Calculated properties

According to r2SCAN+U, K2Mn3(HPO3)4 (R-3m, #166) has a C_V,m at 50 K of 80 J/(mol K), a C_V,m at 100 K of 202 J/(mol K), a C_V,m at 200 K of 322 J/(mol K), a C_V,m at 298 K of 392 J/(mol K), a C_V,m at 600 K of 510 J/(mol K) and a C_V,m at 1000 K of 568 J/(mol K).
At the r²SCAN level, ScAlCO (R-3m, #166) shows a C_V,m at 50 K of 4.8 J/(mol K), a C_V,m at 100 K of 19.6 J/(mol K), a C_V,m at 200 K of 51.6 J/(mol K), a C_V,m at 298 K of 70.8 J/(mol K), a C_V,m at 600 K of 90.8 J/(mol K) and a C_V,m at 1000 K of 96.4 J/(mol K).
According to r²SCAN, MnTa2Se4 (C2/m, #12) has a C_V,m at 50 K of 52.5 J/(mol K), a C_V,m at 100 K of 116.2 J/(mol K), a C_V,m at 200 K of 156.1 J/(mol K), a C_V,m at 298 K of 165.9 J/(mol K), a C_V,m at 600 K of 172.2 J/(mol K) and a C_V,m at 1000 K of 173.6 J/(mol K).
At the r²SCAN level, perovskite-type RbNbO3 (Amm2, #38) shows a C_V,m at 50 K of 16.5 J/(mol K), a C_V,m at 100 K of 46.0 J/(mol K), a C_V,m at 200 K of 82.5 J/(mol K), a C_V,m at 298 K of 99.5 J/(mol K), a C_V,m at 600 K of 117.0 J/(mol K) and a C_V,m at 1000 K of 121.5 J/(mol K).
At the r²SCAN level, CaAuAs (P63/mmc, #194) shows a C_V,m at 50 K of 34.5 J/(mol K), a C_V,m at 100 K of 57.0 J/(mol K), a C_V,m at 200 K of 69.3 J/(mol K), a C_V,m at 298 K of 72.3 J/(mol K), a C_V,m at 600 K of 74.1 J/(mol K) and a C_V,m at 1000 K of 74.7 J/(mol K).
At the r²SCAN level, Pr2MgNi2 (P4/mbm, #127) shows a C_V,m at 50 K of 58.0 J/(mol K), a C_V,m at 100 K of 97.5 J/(mol K), a C_V,m at 200 K of 116.5 J/(mol K), a C_V,m at 298 K of 121.0 J/(mol K), a C_V,m at 600 K of 124.0 J/(mol K) and a C_V,m at 1000 K of 124.5 J/(mol K).
At the r2SCAN+rVV10 level, Ca4MgTe5 (R-3m, #166) shows a C_V,m at 50 K of 104 J/(mol K), a C_V,m at 100 K of 187 J/(mol K), a C_V,m at 200 K of 231 J/(mol K), a C_V,m at 298 K of 241 J/(mol K), a C_V,m at 600 K of 247 J/(mol K) and a C_V,m at 1000 K of 249 J/(mol K).
According to r²SCAN, arsenopyrite-type FeSbS has a C_V,m at 50 K of 9.9 J/(mol K), a C_V,m at 100 K of 31.8 J/(mol K), a C_V,m at 200 K of 56.7 J/(mol K), a C_V,m at 298 K of 65.7 J/(mol K), a C_V,m at 600 K of 72.3 J/(mol K) and a C_V,m at 1000 K of 73.8 J/(mol K).
At the r²SCAN level, NbMnGe (P-62m) shows a C_V,m at 50 K of 14.1 J/(mol K), a C_V,m at 100 K of 41.4 J/(mol K), a C_V,m at 200 K of 63.0 J/(mol K), a C_V,m at 298 K of 69.3 J/(mol K), a C_V,m at 600 K of 73.5 J/(mol K) and a C_V,m at 1000 K of 74.4 J/(mol K).
At the r²SCAN level, CuFeCr4Se4S4 (F-43m) shows a C_V,m at 50 K of 69 J/(mol K), a C_V,m at 100 K of 181 J/(mol K), a C_V,m at 200 K of 286 J/(mol K), a C_V,m at 298 K of 318 J/(mol K), a C_V,m at 600 K of 340 J/(mol K) and a C_V,m at 1000 K of 346 J/(mol K).
According to r²SCAN, Lu2Si2O7 (P21/c, #14) has a C_V,m at 50 K of 31 J/(mol K), a C_V,m at 100 K of 77 J/(mol K), a C_V,m at 200 K of 145 J/(mol K), a C_V,m at 298 K of 187 J/(mol K), a C_V,m at 600 K of 242 J/(mol K) and a C_V,m at 1000 K of 262 J/(mol K).
At the r²SCAN level, Sr9Cu2Zn4O14 (C2/m, #12) shows a C_V,m at 50 K of 136 J/(mol K), a C_V,m at 100 K of 334 J/(mol K), a C_V,m at 200 K of 536 J/(mol K), a C_V,m at 298 K of 621 J/(mol K), a C_V,m at 600 K of 693 J/(mol K) and a C_V,m at 1000 K of 713 J/(mol K).